Calculations on Ti10PbSi in C2/m, #12 with DFT (LDA) yield a unit cell volume (Z = 2) of 386.0 Å³.